crystal & space group & functional & formation enthalpy [eV atom⁻¹] & measured \\
\hline
Ce2O2(CN2) & P63/mmc, no. 194 & DFT (r2SCAN) & -2.28 & - \\
Zn2SiO4 & R-3 & DFT (r2SCAN) & -2.26 & formation enthalpy = -1636.7 kJ/mol (298 K) \\